Q: What does hybrid DFT (HSE06) give for NaAgI6 (No. 2)?
A: The calculated smallest direct gap is 0.877 eV, the shear modulus (Hill average) is 2.88 GPa, the Young's modulus (Hill average) is 7.32 GPa, the Poisson's ratio (Hill average) is 0.273, the longitudinal speed of sound in a polycrystal is 1.523 km/s and the transverse speed of sound in a polycrystal is 0.851 km/s.

Q: What does DFT (r2SCAN) give for CuMgOF2 (P1)?
A: The calculated band gap is 0.88 eV.

Q: What does r2SCAN+U give for TiTaMoO6 (No. 163)?
A: The elastic constant (C11) is 389 GPa, the elastic constant (C12) is 170 GPa, the elastic constant (C13) is 131 GPa, the elastic constant (C33) is 216 GPa, the elastic constant (C44) is 115 GPa and the elastic constant (C15) is 27.0 GPa.

Task: estimate the r2SCAN+rVV10 result for Mg4Te3Se (No. 160).
Answer: mean on site force constant (Mg) 85 N/m, mean on site force constant (Te) 99 N/m and mean on site force constant (Se) 90 N/m

Q: What does r2SCAN+rVV10 with HSE06 band edges give for tetragonal CaO2(001) with a cubic MgO(100) overlayer?
A: The valence offset (film less substrate) is 0.0812 eV and the conduction offset (film less substrate) is 1.66 eV.

Q: What does DFT (r2SCAN) give for ReO3-type molybdic anhydride (No. 221)?
A: The nearest neighbours (Mo–O) is 1.89 Å.

Q: What does hybrid DFT (HSE06) give for cesium hexafluororhenate(IV) (Cs2ReF6) (No. 225)?
A: The calculated band gap is 4.15 eV.

Task: estimate the DFT (r2SCAN) result for BiPdF6 (No. 225).
Answer: mean spins with what they induce (Pd) 1 μB

Q: What does DFT (r2SCAN) give for Sc6Ir5Ga (No. 71)?
A: The reflectance (450 nm) is 31 %, the reflectance (550 nm) is 48 %, the reflectance (633 nm) is 61 % and the reflectance (650 nm) is 64 %.

Q: What does DFT (r2SCAN) give for Ca2GeS4 (No. 4)?
A: The electron density of states mass is 1.0 m_e, the effective density of conduction states at 300 K is 2.5e+19 per cm³, the distance to the next conduction band is 0.19 eV, the hole mass is 1.5 m_e, the hole density of states mass is 2.5 m_e and the effective density of valence states at 300 K is 9.8e+19 per cm³.

Q: What does HSE06 + SOC give for holes in TaRhSi (Pnma)?
A: The highest power factor over relaxation time (300 K) is 0.57 ×10¹⁰ W/(m K² s), the highest power factor over relaxation time (600 K) is 0.97 ×10¹⁰ W/(m K² s) and the highest power factor over relaxation time (900 K) is 1.0 ×10¹⁰ W/(m K² s).

Task: estimate the DFT (r2SCAN) result for Sr2IrH5 (No. 107).
Answer: lowest optical phonon at the zone centre (negative if imaginary) 114.7 cm⁻¹